DFT results

vdW-DF-cx run on NaLi2Sb (Fm-3m) finished: volume of the conventional unit cell (Z = 4) = 323.8 Å³
LDA run on ZrCd2 (Fddd) finished: volume of the unit cell (24 atoms) = 495.3 Å³
r2SCAN+U run on Li3Fe2P3O8 (Pm) finished: unit cell volume (16 atoms) = 197.4 Å³
LDA run on SrCa3Cu (Pm-3m) finished: cell volume V (Z = 1) = 174.0 Å³
HSE06 run on MgCdS2 (Pmc2_1) finished: unit-cell volume = 192.3 Å³, number of atoms in the cell = 8
r²SCAN run on Ba2Ge (Pnma) finished: unit cell volume = 468.5 Å³, number of formula units Z = 4
r²SCAN run on ScTiNb2C3N (P2_1/m) finished: conventional cell volume (32 atoms) = 352.0 Å³
r²SCAN run on Pt3In2 (R-3m) finished: unit cell volume (hexagonal axes, Z = 6) = 567.3 Å³
PBEsol run on Ga2AlSb2As (Imm2) finished: unit cell volume = 319.9 Å³, number of formula units Z = 2
PET-OMAD-S+D3(BJ) (machine-learned potential) run on BeS (P4/nmm) finished: cell volume V (4 atoms) = 58.46 Å³
r²SCAN run on Y4MgPdZn2 (R-3m) finished: volume of the conventional unit cell (hexagonal axes, Z = 3) = 559.9 Å³, volume per atom = 23.33 Å³
HISS run on CaTiBr5 (C2/c) finished: unit cell volume (28 atoms) = 889.3 Å³, volume per atom = 31.76 Å³
PBE run on Co5Ag6Ni (P3m1) finished: cell volume V = 174.0 Å³, number of atoms in the cell = 12
GFN1-xTB (tight binding) run on SnCSi22 (Amm2) finished: volume of the unit cell (Z = 2) = 1014 Å³
PBEsol run on Mg2SnO4 (C2/m) finished: unit cell volume (Z = 2) = 178.0 Å³, volume per atom = 12.72 Å³
PET-OMat-S (machine-learned potential) run on Rh4AuCd3 (P4/mmm) finished: cell volume V = 133.6 Å³, number of atoms in the cell = 8